{"formula": "Mg2ZnO3", "sg": "P-3m1", "xc": "HSE", "formation enthalpy [eV atom⁻¹]": -2.34}
{"formula": "BiO(IO3)", "sg": "Pca21", "case": "Bi vacancy", "xc": "r²SCAN+rVV10 with HSE06 band edges", "no. of unpaired e⁻ (charge +2)": 1, "no. of unpaired e⁻ (charge +1)": 2, "no. of unpaired e⁻ (charge -3)": 0.00}
{"formula": "Sc3BO6", "sg": "Pnma", "case": "(021) surface", "xc": "r²SCAN+rVV10", "surface ionization potential (IP) [eV]": 7.10}
{"formula": "Sc2MgZn3", "sg": "P4/mmm", "xc": "r²SCAN", "electronic DOS at the Fermi energy [per eV per atom]": 0.53}
{"formula": "CaGe2P2", "sg": "R-3m", "case": "Sn substituting for Ge, 1 in 14", "xc": "r²SCAN", "DOS near E_F (about ±0.4 eV) [states/eV per atom]": 0.100}
{"formula": "NbAu2", "sg": "P6/mmm", "xc": "RPBE", "formation enthalpy [eV atom⁻¹]": -0.13}
{"formula": "Mg3ZnO4", "sg": "P4/mmm", "case": "O self-interstitial", "xc": "HSE", "remark": "further charges may be stable", "(0/-2) transition level above the valence band [eV]": 3.68, "(0/-2) transition level below the conduction band [eV]": 0.84}
{"formula": "CsSnGaF6", "sg": "P1", "xc": "SG4", "volume [Å³ per atom]": 18.8}
{"formula": "Li2Fe(PO4)2", "sg": "P-1", "xc": "r²SCAN+U", "magnetic moment per atom [μB per atom]": 0.00}
{"formula": "MgInAlS4", "sg": "I-4", "xc": "HSE", "calculated energy gap [eV]": 3.57}
{"formula": "Ta3Ru2Rh", "sg": "P4/mmm", "xc": "r²SCAN", "Ta 5d PDOS at E_F (states/eV/Ta atom)": 0.75, "Ru 4d PDOS at E_F (states/eV/Ru atom)": 0.35, "Rh 4d PDOS at E_F (states/eV/Rh atom)": 0.35}
{"formula": "SrPtCuGa5", "sg": "Imm2", "xc": "r²SCAN", "C11 [GPa]": 128, "C12 [GPa]": 62.7, "C13 [GPa]": 38.0, "C22 [GPa]": 146, "C23 [GPa]": 54.7, "C33 [GPa]": 144}